DFT results

At the r2SCAN level, the Ba2Mn2OSe2F2(101) surface (I4/mmm) (MnO termination above Ba and, on the other side, Ba termination above F) shows an average surface energy of 0.70 J m⁻², an onset of empty surface states below the bulk CB edge of 0.21 eV and a half the trace of the mean surface stress tensor (tensile positive) of 0.5 N/m.

At the r2SCAN level, V6CrSn (Pm-3) shows a plasma frequency of 2.57 eV, a root-mean-square Fermi velocity of 2.79 ×10⁵ m/s, a product of resistivity and mean free path of 22.1 ×10⁻¹⁶ Ω m² and a current spin polarisation P of -44 %.

According to r2SCAN, ordered Ta0.5Nb0.5Mo4 (Cmmm) ((001) biaxial strain, ε = +1%) has an E(ε) − E(0) of 3.551 meV per atom and an average of the two in-plane principal stresses (tension taken as positive) of 3.607 GPa.

At the PBEsol level, CaLuNO (Pmma) shows a lowest zone-center optical phonon frequency (negative if imaginary) of 58.92 cm⁻¹, an average high-frequency dielectric constant of 5.230 and a long-wavelength index of refraction (isotropic average) of 2.287.

At the HSE06 level, Sc3I7Br (P3m1) shows a calculated E_gap of 0.0 eV.

According to PET-OMAD-S (machine-learned potential), Sr2MgPbS4 (P2/m) has a lowest zone-center optical phonon frequency (negative if imaginary) of 61.07 cm⁻¹.

At the r²SCAN+rVV10 level, Nb2MoO7 (P1) shows a maximum magnetic moment on an individual atom of 0.37 μ_B, a Js of 0.01 T and a modulus of the electron spin polarization P(EF) of 19 %.

At the r2SCAN level, Co5Al3 (P4/mmm) shows a formation energy of -0.4 eV/atom.